Computed values

At the PET-MAD-S 1.6 (machine-learned potential) level, CsCl-type rhodium aluminide ((110) plane strained biaxially by +1%) shows an energy relative to the unstrained structure of 2.868 meV/atom and a mean in-plane normal stress in the tension-positive convention of 3.384 GPa.
According to SCAN+rVV10, LaPtSi [I41md] ((001) plane strained biaxially by -1.5%) (remark: doubtful) has an energy relative to the unstrained structure of 5.444 meV/atom.